Computed values

derived from HSE06, and from the study of self-trapping (r²SCAN, with the carrier's self-interaction removed), with any spin-orbit correction predicts that Ga6O14Sr4 [#146] has a calculated band gap, with any spin-orbit shift, less the depth of the self-trapped hole's level of 0.89 eV.

derived from HSE06, and from the study of self-trapping (r²SCAN, with the carrier's self-interaction removed), with any spin-orbit correction predicts that natisite-type GeNa2O5Ti has a calculated band gap, with any spin-orbit shift, less the depth of the self-trapped hole's level of 3.73 eV.

derived from HSE06, and from the study of self-trapping (r²SCAN, with the carrier's self-interaction removed), with any spin-orbit correction predicts that alpha-Ga2O3 [#167] has a calculated band gap, with any spin-orbit shift, less the depth of the self-trapped hole's level of 2.82 eV.

derived from HSE06, and from the study of self-trapping (r²SCAN, with the carrier's self-interaction removed), with any spin-orbit correction predicts that F4GeH12S12Zn7 [#5] has a calculated band gap, with any spin-orbit shift, less the depth of the self-trapped hole's level of 2.19 eV.